{"formula": "Al2CaSr5O8F2", "sg": "Fmm2", "xc": "DFT-r2SCAN", "bulk/shear modulus ratio": 1.61, "longitudinal wave velocity [km s⁻¹]": 6.34, "transverse elastic wave velocity vt [km s⁻¹]": 3.70, "average elastic wave velocity vm [km s⁻¹]": 4.11, "Debye temperature [K]": 510, "minimum phonon thermal conductivity [W/(m K)]": 1.3}
{"formula": "AuNb4GeC2", "sg": "P-6m2", "xc": "DFT-r2SCAN", "remark": "metallic, and in good metals electrons carry most of the heat", "bulk/shear modulus ratio": 2.75, "longitudinal wave velocity [km s⁻¹]": 5.60, "transverse elastic wave velocity vt [km s⁻¹]": 2.77, "average elastic wave velocity vm [km s⁻¹]": 3.11, "Debye temperature [K]": 378, "minimum phonon thermal conductivity [W/(m K)]": 1.0}
{"formula": "Nb2LaRb2O7Cl", "sg": "P4/mmm", "xc": "DFT-r2SCAN", "bulk/shear modulus ratio": 1.95, "longitudinal wave velocity [km s⁻¹]": 4.69, "transverse elastic wave velocity vt [km s⁻¹]": 2.59, "average elastic wave velocity vm [km s⁻¹]": 2.88, "Debye temperature [K]": 331, "minimum phonon thermal conductivity [W/(m K)]": 0.81}
{"formula": "Cu5Pd", "sg": "Cmmm", "xc": "DFT-r2SCAN", "remark": "metallic, and in good metals electrons carry most of the heat", "bulk/shear modulus ratio": 3.01, "longitudinal wave velocity [km s⁻¹]": 4.98, "transverse elastic wave velocity vt [km s⁻¹]": 2.39, "average elastic wave velocity vm [km s⁻¹]": 2.69, "Debye temperature [K]": 349, "minimum phonon thermal conductivity [W/(m K)]": 1.0}
{"formula": "Ba3Li4As4", "sg": "Immm", "xc": "DFT-r2SCAN", "bulk/shear modulus ratio": 1.45, "longitudinal wave velocity [km s⁻¹]": 4.05, "transverse elastic wave velocity vt [km s⁻¹]": 2.43, "average elastic wave velocity vm [km s⁻¹]": 2.69, "Debye temperature [K]": 276, "minimum phonon thermal conductivity [W/(m K)]": 0.59}
{"formula": "MnPS3", "sg": "R-3", "xc": "r²SCAN+rVV10", "bulk/shear modulus ratio": 1.65, "longitudinal wave velocity [km s⁻¹]": 4.43, "transverse elastic wave velocity vt [km s⁻¹]": 2.56, "average elastic wave velocity vm [km s⁻¹]": 2.85, "Debye temperature [K]": 311, "minimum phonon thermal conductivity [W/(m K)]": 0.71}
{"formula": "Ba5Si2Te", "sg": "I4/mcm", "xc": "DFT-r2SCAN", "remark": "metallic, and in good metals electrons carry most of the heat", "bulk/shear modulus ratio": 1.86, "longitudinal wave velocity [km s⁻¹]": 3.02, "transverse elastic wave velocity vt [km s⁻¹]": 1.69, "average elastic wave velocity vm [km s⁻¹]": 1.88, "Debye temperature [K]": 166, "minimum phonon thermal conductivity [W/(m K)]": 0.31}
{"formula": "AlZn3Ca4", "sg": "R-3m", "xc": "DFT-r2SCAN", "remark": "metallic, and in good metals electrons carry most of the heat", "bulk/shear modulus ratio": 1.55, "longitudinal wave velocity [km s⁻¹]": 4.63, "transverse elastic wave velocity vt [km s⁻¹]": 2.73, "average elastic wave velocity vm [km s⁻¹]": 3.02, "Debye temperature [K]": 309, "minimum phonon thermal conductivity [W/(m K)]": 0.66}